First-principles data

r2SCAN gives ZrTiCr2Ge2 [Pmn21, orthorhombic] a heat of formation of -0.5 eV per atom.